Simulation summary

Compound	Symmetry	Case	Functional	Result
Sc3AlN4	P-6m2	-	GGA-PBEsol	lowest optical phonon at the zone centre (negative if imaginary) 189.8 cm⁻¹; mean lattice thermal conductivity at 300 K 26.35 W/(m K); lattice thermal conductivity across the c axis at 300 K 19.87 W/(m K); lattice thermal conductivity along the c axis at 300 K 39.32 W/(m K); mean lattice thermal conductivity at 300 K with a single isotope of each element 26.35 W/(m K)
Mo₂RuCu	No. 99	-	GGA-PBEsol	lowest optical phonon at the zone centre (negative if imaginary) 93.47 cm⁻¹
zinc-blende Si₀.₅Ge₀.₅	-	-0.8% biaxial strain in the (001) plane	DFT-LDA	lowest optical phonon at the zone centre (negative if imaginary) 421.2 cm⁻¹
YGa₂	No. 191	+2.4% biaxial strain in the (0001) plane	PET-OMAD-S (machine-learned potential)	lowest optical phonon at the zone centre (negative if imaginary) -35.34 cm⁻¹
Hf2TiC3	P-3m1	-	PET-OMAD-S (machine-learned potential)	lowest optical phonon at the zone centre (negative if imaginary) 115.5 cm⁻¹
Ta₂Ag	No. 164	on the lattice of Mo2Ag	EAM (force field)	lowest optical phonon at the zone centre (negative if imaginary) 80.09 cm⁻¹
infinite-layer CaCuO₂	-	at 20 GPa	GGA-PBEsol	lowest optical phonon at the zone centre (negative if imaginary) 153.8 cm⁻¹; resistivity from phonons at 300 K (in the basal plane) 2.769 μΩ cm; resistivity from phonons at 300 K (along c) 99.03 μΩ cm; electron-phonon coupling constant λ 0.093; electrons' mean free path at 300 K 42.86 nm
TiSiC₂	No. 186	-	SevenNet-0 (machine-learned potential)	lowest optical phonon at the zone centre (negative if imaginary) 114.4 cm⁻¹